| formula | space group | theory | vibrational entropy S_vib at T = 50 K [J/(mol K)] | vibrational entropy S_vib at T = 100 K [J/(mol K)] | vibrational entropy S_vib at T = 200 K [J/(mol K)] | vibrational entropy S_vib at T = 298 K [J/(mol K)] | vibrational entropy S_vib at T = 600 K [J/(mol K)] | vibrational entropy S_vib at T = 1000 K [J/(mol K)] | experiment |
|---|---|---|---|---|---|---|---|---|---|
| La3Al5S12 | No. 230 | r²SCAN | 38 | 144 | 360 | 526 | 852 | 1100 | - |
| Fe2Co | No. 65 | r²SCAN | 2.1 | 15.0 | 47.4 | 72.9 | 122.1 | 159.9 | - |
| NiMnTeO6 | No. 102 | r²SCAN+U | 3.6 | 23.4 | 81.0 | 136.8 | 267.3 | 375.3 | - |
| Ba3SeS2 | No. 71 | r²SCAN+rVV10 | 36.6 | 100.2 | 190.2 | 247.2 | 349.8 | 426.0 | - |
| YMnTe3 | No. 11 | r²SCAN+rVV10 | 35.0 | 92.5 | 169.0 | 217.0 | 303.0 | 366.5 | - |
| BiB4O6(OH)3 | No. 2 | r²SCAN+rVV10 | 22 | 65 | 148 | 223 | 410 | 585 | - |
| BaMg2F6 | No. 123 | r²SCAN | 14.4 | 55.8 | 144.9 | 216.0 | 360.0 | 471.6 | - |
| Ce2N2Se | No. 164 | r²SCAN | 11.0 | 41.0 | 95.5 | 136.5 | 217.0 | 279.5 | - |
| BiMnSbO6 | No. 163 | r²SCAN+U | 14.4 | 46.8 | 113.4 | 173.7 | 306.9 | 415.8 | - |
| Zn2SiO4 | I-42m | r²SCAN | 9.1 | 33.6 | 84.0 | 127.4 | 226.1 | 309.4 | Zn2SiO4 (willemite, R-3): standard entropy = 131.4 J/(mol K) (298.15 K, calorimetry) |
| ordered CdTe0.5S0.5 | No. 122 | r²SCAN+rVV10 | 17.2 | 37.2 | 65.4 | 84.0 | 118.0 | 143.2 | - |
| LaCu2O4 | I41/a | r²SCAN | 9.1 | 35.0 | 93.8 | 144.2 | 252.0 | 338.1 | - |
| LiLuF4 | No. 88 | r²SCAN | 9.0 | 33.0 | 87.6 | 133.2 | 228.0 | 301.8 | - |
| Ca2ZnBiAs | P21/m | r²SCAN+rVV10 | 33.0 | 83.5 | 155.5 | 202.5 | 287.5 | 351.0 | - |
| Y2ScAlO6 | No. 14 | r²SCAN | 7 | 33 | 104 | 171 | 320 | 441 | - |
| V2O4F | No. 9 | r²SCAN+U | 11.2 | 37.1 | 92.4 | 138.6 | 240.1 | 323.4 | - |